Calculated properties

## CsGeIBr2 (P4/mmm)
r²SCAN+rVV10 results
formation energy: -1.12 eV per atom